First-principles data

Formula & Space group & Functional & Remark & Result \\
\hline
O6 Ra2 Sb1 Sc1 & Fm$\bar{3}$m, No. 225 & HSE06+BSE & - & E$_{b}$ (lowest direct exciton) 0.466 eV; refractive index at λ = 589 nm from the Bethe–Salpeter equation 2.176 \\
In1 Ru2 Ti1 & P4/mmm, No. 123 & r²SCAN & - & volume 15 Å^3/atom \\
Zr(0001) on Au(110), fit 4 & - & r²SCAN+rVV10 & - & work of interfacial separation 3.88 J m⁻²; closest atomic contact across the interface 2.73 Å; work function of Zr minus that of Au -0.743 eV \\
Be2 Cu1 Ga1 Te4 & I$\bar{4}$2m, No. 121 & HSE06 & - & magnetization M 0.0 μB/atom \\
Bi1 Mg3 Sb1 & P$\bar{1}$, No. 2 & r²SCAN+rVV10 and r²SCAN & - & hole Fröhlich coupling constant 0.703; polaron binding energy E$_{p}$ (holes) 21 meV; polaron-renormalized hole effective mass 0.62 mₑ; average LO phonon energy 29 meV \\
Ag2 In1 La4 Pt1 & R$\bar{3}$m, No. 166 & r²SCAN & - & C$_{11}$ 74.3 GPa; C$_{12}$ 61.5 GPa; C$_{13}$ 46.1 GPa; C$_{33}$ 104 GPa; C$_{44}$ 19.0 GPa; C$_{14}$ 0.7 GPa \\
Al3 Mn1 & I4/mmm, No. 139 & r²SCAN & - & d ln μ/d ln V of the magnetic moment μ 2.36; bulk modulus B 80.4 GPa \\
Bi1 Cl6 Hg1 Rb1 & P312, No. 149 & r²SCANh & - & theoretical energy gap 4.0 eV \\
β-K2SO4-type Cs$_{2}$ZnCl$_{4}$ & - & r²SCAN+rVV10 & without LO-TO splitting & top zone-centre optical mode 312 cm^-1 \\
PdTe2 & Cmce & r²SCAN+rVV10 & - & principal EFG component V$_{zz}$ at the Pd site 2.20 ×10²¹ V/m²; quadrupole asymmetry parameter for palladium 0.72; absolute value of eQV_zz/h at the palladium nucleus 35.1 MHz; highest Pd NQR frequency 9.73 MHz; principal EFG component V$_{zz}$ at the Te site -11.4 ×10²¹ V/m²; quadrupole asymmetry parameter for tellurium 0.96 \\
Au1 La4 Se3 & P2/c, No. 13 & r²SCAN+rVV10 & - & N(E$_{F}$) with SOC 0.72 per eV per atom \\
Mg1 Pt1 & P4/mmm, No. 123 & r²SCAN & - & N(E$_{F}$) with SOC 0.21 per eV per atom; atomization energy per atom with SOC 4.30 eV atom⁻¹ \\
Sr2NiCuSn4 & Amm2 & r²SCAN & - & N(E$_{F}$) with SOC 0.39 per eV per atom \\
B1 Ir3 Mg3 Ni2 & P$\bar{6}$2m, No. 189 & r²SCAN & - & shear modulus μ 79.5 GPa; E 208 GPa; negative ratio of transverse to axial strain 0.30; ρ 11 g/cm^3; bulk modulus B 177 GPa; universal anisotropic index 0.02 \\
C15 LaNi$_{2}$ & Fd$\bar{3}$m, No. 227 & r²SCAN & - & free-carrier plasma frequency 3.7 eV; root-mean-square Fermi velocity 0.43 ×10⁶ m/s; logarithmic average phonon frequency ω$_{log}$ 8.6 meV; ħω̄_2 12 meV; electron-phonon coupling constant λ times mean square phonon energy 55 meV²; energy below which phonons contribute 50% of the EPC constant λ 8.9 meV \\
Cd2UO5 & C2/c & HSE06 & - & high-frequency dielectric constant 4.08; index of refraction 2.02; Δn 0.084; below-bandgap Fresnel reflectance 0.114; electronic polarizability α$_{e}$ 14.2 Å³ per formula unit \\